- YAl2 (P6/mmm): r²SCAN cell volume V 62.97 Å³, number of formula units Z 1
- IrZnTl₂ (P4₂/mnm): r²SCAN unit-cell volume (16 atoms) 356.3 Å³
- InGa₂As₃ (C222₁): MACE-MPA-0+D3(BJ) (machine-learned potential) unit cell volume (Z = 4) 595.0 Å³
- SnGeSiN₄ (Pm): PBEsol volume of the conventional unit cell 180.9 Å³, number of formula units Z 2
- Sr₄SiGeO₈ (Cmmm): AM05 conventional cell volume 351.0 Å³, number of atoms in the cell 28
- CrZn₁₂ (Im-3): PBEsol (remark: not the ground state) volume of the unit cell (26 atoms) 377.4 Å³
- Sb2Se3 (Pnma): PBE+D3(BJ) unit cell volume 526.9 Å³, number of formula units Z 4
- Ti₃Ni₃GeSi₂ (P-6): MACE-MPA-0 (machine-learned potential) unit cell volume 121.0 Å³, number of formula units Z 1, volume per atom 13.45 Å³
- GdSnC (P4/nmm): r²SCAN cell volume V 130.9 Å³, number of formula units Z 2
- TaWCr₂ (Fm-3m): r²SCAN unit cell volume (Z = 4) 225.6 Å³
- CuZn₅O₆ (P3m1): SevenNet-0 (machine-learned potential) unit cell volume 147.6 Å³, number of atoms in the cell 12
- cubic SrTiO3 (Pm-3m): MACE-MPA-0 (machine-learned potential) unit cell volume (5 atoms) 61.32 Å³, volume per atom 12.26 Å³
- TiZrNiSi₃ (Amm2): PBEsol cell volume V 177.9 Å³, number of atoms in the cell 12
- Ti₃SnN (Cmcm): r²SCAN conventional cell volume (Z = 4) 299.0 Å³
- Ga₃AlPAs₃ (Pmm2): PBEsol volume of the conventional unit cell 176.4 Å³, number of formula units Z 1, volume per atom 22.06 Å³
- hexagonal niobium diboride: rev-vdW-DF2 unit cell volume (3 atoms) 27.91 Å³, volume per atom 9.304 Å³